First-principles data

Task: estimate the r²SCAN result for Co3AgN (Pm-3m).
Answer: ΔEf 0.10 eV atom⁻¹